Computed values

When CuGa2AsSe2 (Cmc21) is calculated with r2SCAN, the formation energy is -0.43 eV/atom.